Simulation summary

tetragonal Pt$_3$LaAs in P4/nmm | r2SCAN meta-GGA | energy above the hull (EAH) 36 meV per atom | atomisation energy per atom 5.77 eV atom⁻¹ | DOS at the Fermi level 0.36 per eV per atom | bare electronic specific heat coefficient γ 4.30 mJ/(mol K²) | mass density 13.72 g cm⁻³ | DFT+SOC formation energy -0.962 eV atom⁻¹
tetragonal Au$_6$BaGe$_2$ in P4/mmm | r2SCAN meta-GGA | energy above the hull (EAH) 51 meV per atom | atomisation energy per atom 3.66 eV atom⁻¹ | DOS at the Fermi level 0.29 per eV per atom | bare electronic specific heat coefficient γ 6.12 mJ/(mol K²) | mass density 13.11 g cm⁻³ | DFT+SOC formation energy -0.288 eV atom⁻¹
hexagonal Al$_3$NiMg$_3$Si$_2$ in P-62m | r2SCAN meta-GGA | energy above the hull (EAH) 51 meV per atom | atomisation energy per atom 3.56 eV atom⁻¹ | DOS at the Fermi level 0.18 per eV per atom | bare electronic specific heat coefficient γ 3.78 mJ/(mol K²) | mass density 3.02 g cm⁻³
YHfAl in P4/nmm | r2SCAN meta-GGA | energy above the hull (EAH) 75 meV per atom | atomisation energy per atom 4.96 eV atom⁻¹ | DOS at the Fermi level 0.84 per eV per atom | bare electronic specific heat coefficient γ 5.97 mJ/(mol K²) | mass density 6.63 g cm⁻³ | DFT+SOC formation energy -0.269 eV atom⁻¹
orthorhombic Rh$_2$Te in Pnma | r2SCAN meta-GGA | energy above the hull (EAH) 88 meV per atom | atomisation energy per atom 4.56 eV atom⁻¹ | DOS at the Fermi level 0.26 per eV per atom | bare electronic specific heat coefficient γ 1.86 mJ/(mol K²) | mass density 10.96 g cm⁻³ | DFT+SOC formation energy -0.161 eV atom⁻¹
orthorhombic Cu$_2$ScY$_3$ in Pmc2$_1$ | r2SCAN meta-GGA | energy above the hull (EAH) 84 meV per atom | atomisation energy per atom 4.12 eV atom⁻¹ | DOS at the Fermi level 0.71 per eV per atom | bare electronic specific heat coefficient γ 10.02 mJ/(mol K²) | mass density 5.00 g cm⁻³
orthorhombic TaBaS$_3$ in Pnma | r2SCAN meta-GGA | energy above the hull (EAH) 76 meV per atom | atomisation energy per atom 5.46 eV atom⁻¹ | DOS at the Fermi level 0.29 per eV per atom | bare electronic specific heat coefficient γ 3.45 mJ/(mol K²) | mass density 6.01 g cm⁻³ | DFT+SOC formation energy -1.692 eV atom⁻¹ [experiment: TaBaS3 (hexagonal, BaVS3 type, P63/mmc): density = 5.8 g/cm³]
Ca2RhSnGe in C2/m | r2SCAN meta-GGA | energy above the hull (EAH) 59 meV per atom | atomisation energy per atom 4.10 eV atom⁻¹ | DOS at the Fermi level 0.53 per eV per atom | bare electronic specific heat coefficient γ 6.25 mJ/(mol K²) | mass density 5.31 g cm⁻³ | DFT+SOC formation energy -0.753 eV atom⁻¹
monoclinic RhRu$_2$Ni$_2$ in C2/m | r2SCAN meta-GGA | energy above the hull (EAH) 88 meV per atom | atomisation energy per atom 5.39 eV atom⁻¹ | DOS at the Fermi level 1.06 per eV per atom | bare electronic specific heat coefficient γ 12.45 mJ/(mol K²) | mass density 11.34 g cm⁻³
monoclinic Y$_6$As$_2$Te$_3$S in C2/m | r2SCAN+rVV10 | energy above the hull (EAH) 25 meV per atom | atomisation energy per atom 5.39 eV atom⁻¹ | DOS at the Fermi level 0.33 per eV per atom | bare electronic specific heat coefficient γ 9.2 mJ/(mol K²) | mass density 5.84 g cm⁻³ | DFT+SOC formation energy -1.823 eV atom⁻¹
tetragonal GaNiSc$_2$ in P4/mmm | r2SCAN meta-GGA | energy above the hull (EAH) 32 meV per atom | atomisation energy per atom 4.46 eV atom⁻¹ | DOS at the Fermi level 0.54 per eV per atom | bare electronic specific heat coefficient γ 5.12 mJ/(mol K²) | mass density 5.29 g cm⁻³
tetragonal CuRh$_3$La$_2$As$_4$ in P-4m2 | r2SCAN meta-GGA | energy above the hull (EAH) 26 meV per atom | atomisation energy per atom 4.94 eV atom⁻¹ | DOS at the Fermi level 0.42 per eV per atom | bare electronic specific heat coefficient γ 10.0 mJ/(mol K²) | mass density 8.46 g cm⁻³
orthorhombic Ir$_3$RhFe$_4$ in Pmmm | r2SCAN meta-GGA | energy above the hull (EAH) 3 meV per atom | atomisation energy per atom 5.89 eV atom⁻¹ | DOS at the Fermi level 0.25 per eV per atom | bare electronic specific heat coefficient γ 4.64 mJ/(mol K²) | mass density 14.06 g cm⁻³ | DFT+SOC formation energy -0.198 eV atom⁻¹
orthorhombic Ni$_{18}$Sc$_6$Si$_{11}$ in Immm | r2SCAN meta-GGA | energy above the hull (EAH) 0.0 meV per atom | atomisation energy per atom 5.32 eV atom⁻¹ | DOS at the Fermi level 0.39 per eV per atom | bare electronic specific heat coefficient γ 31.9 mJ/(mol K²) | mass density 6.30 g cm⁻³
tetragonal Pd$_4$MgLa$_2$As$_3$ in P-4m2 | r2SCAN meta-GGA | energy above the hull (EAH) 76 meV per atom | atomisation energy per atom 4.46 eV atom⁻¹ | DOS at the Fermi level 0.46 per eV per atom | bare electronic specific heat coefficient γ 10.8 mJ/(mol K²) | mass density 7.99 g cm⁻³
CuScAs2 in I4/mmm | r2SCAN meta-GGA | energy above the hull (EAH) 38 meV per atom | atomisation energy per atom 4.18 eV atom⁻¹ | DOS at the Fermi level 0.19 per eV per atom | bare electronic specific heat coefficient γ 1.76 mJ/(mol K²) | mass density 6.33 g cm⁻³